First-principles data

- Zn2Cd3MgTe5S in Cm: PET-OMat-S (machine-learned potential) cell volume 764.3 Å³, number of formula units Z 2
- Sc15Fe7TlGeS32 in Cm: r²SCAN cell volume (Z = 2) 2351 Å³
- AuLaN in P4/nmm: HSE06 cell volume (6 atoms) 109.9 Å³, volume per atom 18.31 Å³
- Lu5Ge3O in P63/mcm: r²SCAN cell volume 352.8 Å³, number of atoms in the cell 18, volume per atom 19.60 Å³
- spinel Cr2CoO4 in Fd-3m: vdW-DF-cx cell volume (56 atoms) 562.2 Å³
- KHP2O6 in C2: r²SCAN cell volume 276.6 Å³, number of formula units Z 2
- Sn2Si in P3m1: GFN1-xTB (tight binding) cell volume (12 atoms) 357.1 Å³, volume per atom 29.76 Å³
- Ag2CaGeS4 in I222: HSE06 cell volume 357.9 Å³, number of formula units Z 2, volume per atom 22.37 Å³